First-principles data

Formula; Space group; Theory; Result
Sc₄CuO₇; C2/m, monoclinic; r2SCAN+rVV10; "conventional cell volume 260.6 Å³; number of atoms in the cell 24"
MgZrZn; P4/nmm; rSCAN; "cell volume V 116.7 Å³; number of atoms in the cell 6"
RbSi₃As₃; P2/m, monoclinic; r2SCAN; "cell volume 392.0 Å³; number of atoms in the cell 14"
Li₉Fe₅O₁₄; C2, monoclinic; r2SCAN+U; "volume of the unit cell 484.4 Å³; number of atoms in the cell 56; volume per atom 8.650 Å³"
LiNdCl4; I41/a; r2SCAN+rVV10; volume of the conventional unit cell (Z = 4) 565.2 Å³
Nb3VAu2; P1; r2SCAN; "volume of the unit cell 101.4 Å³; number of atoms in the cell 6"
VSb₃N₅; Cm, monoclinic; r2SCAN; "unit cell volume (18 atoms) 281.2 Å³; volume per atom 15.62 Å³"
BaSeO₃; P2₁/m, monoclinic; optB86b-vdW; "unit cell volume 172.9 Å³; number of formula units Z 2"
InSbTe₃; Cm, monoclinic; PBEsol; cell volume (10 atoms) 361.7 Å³
MnCoPtPd; Pmmm; PBE; "volume of the unit cell 56.07 Å³; number of formula units Z 1"
MgZn₃O₄; Cm, monoclinic; rigid-ion Morse (force field); "conventional cell volume 375.6 Å³; number of formula units Z 4"
TiMo₂Mn; F4̄3m, cubic; MACE-MPA-0 (machine-learned potential); "unit-cell volume (Z = 4) 235.0 Å³; volume per atom 14.69 Å³"
ThTe₃; P2₁/m, monoclinic; r2SCAN+rVV10; "volume of the conventional unit cell (Z = 2) 286.9 Å³; volume per atom 35.86 Å³"
K₂SeBr₆; I4/mmm, tetragonal; r2SCAN+rVV10; cell volume (Z = 2) 555.4 Å³
ZrRhAl₅; P4/mmm, tetragonal; PET-OMAD-S (machine-learned potential); "cell volume V (7 atoms) 116.5 Å³; volume per atom 16.64 Å³"
W₂₃Rh₄₈Si; Pm, monoclinic; PBEsol; unit cell volume (Z = 1) 1012 Å³
Ce₂BiSbTe₂; P4̄m2, tetragonal; r2SCAN+rVV10; "unit cell volume (6 atoms) 185.0 Å³; volume per atom 30.84 Å³"
MgGaAlSiN₄; I4̄, tetragonal; r2SCAN; conventional cell volume (16 atoms) 171.5 Å³
YLuAl₂; P4/mmm, tetragonal; LDA; "volume of the unit cell (4 atoms) 84.45 Å³; volume per atom 21.11 Å³"
rock-salt YSb; -; r2SCAN; "unit cell volume 239.4 Å³; number of atoms in the cell 8"
CsYIn₂I₆; R3, rhombohedral; r2SCAN; "volume of the conventional unit cell (hexagonal axes, 30 atoms) 1493 Å³; volume per atom 49.75 Å³"
TiSn3S4Se4; C2/m; r2SCAN; "unit cell volume 591.7 Å³; number of formula units Z 2"
HfTe; P4/nmm, tetragonal; r2SCAN+D3(BJ); unit cell volume (Z = 2) 98.31 Å³
PbPtCl₆; R3̄m, rhombohedral; PBE; "conventional cell volume (hexagonal axes, Z = 3) 842.1 Å³; volume per atom 35.09 Å³"